DFT results

formula & symmetry & method & ρ(300 K) [μΩ-cm] \\
\hline
InPt$_2$Y & #194 & PBEsol with spin–orbit coupling & 26.0 \\
SnGaRh$_4$Mg$_2$ & #123 & PBEsol with spin–orbit coupling & 4.2 \\